Task: estimate the PBEsol result for orthorhombic RuCu [Amm2].
Answer: min. optical phonon freq. at Γ (imag. as negative) 110.0 cm^-1, λ_e-ph 0.596 and conduction-electron mean free path at 300 K 3.022 nm

Q: What does SevenNet-0 (machine-learned potential) give for orthorhombic CaGd₃Se₄ [Cmmm] (remark: not the ground state)?
A: The min. optical phonon freq. at Γ (imag. as negative) is 40.52 cm^-1.

Task: estimate the HSE06 result for triclinic AgGaCl₃Br [P1] (+1% strain applied along the [100] axis).
Answer: min. optical phonon freq. at Γ (imag. as negative) 24.27 cm^-1

Task: estimate the PBEsol result for cubic MnRuPtAl [F4̄3m].
Answer: min. optical phonon freq. at Γ (imag. as negative) 171.8 cm^-1

Q: What does r²SCAN give for rhombohedral Ga₅PAsSb₃ [R3m]?
A: The min. optical phonon freq. at Γ (imag. as negative) is 37.69 cm^-1.

Task: estimate the MACE-MPA-0 (machine-learned potential) result for A15 Nb₃Sn [Pm3̄n] (+1% strain applied along the [111] axis).
Answer: min. optical phonon freq. at Γ (imag. as negative) 78.36 cm^-1

Task: estimate the PET-MAD-S 1.6 (machine-learned potential) result for tetragonal Cs₂PbCl₄Br₂ [I4/mmm] (in the Cs₂GeCl₄Br₂ lattice).
Answer: min. optical phonon freq. at Γ (imag. as negative) 41.49 cm^-1

Q: What does SevenNet-l3i5 (machine-learned potential) give for cubic NbMo₂ [Fd3̄m]?
A: The min. optical phonon freq. at Γ (imag. as negative) is 107.3 cm^-1.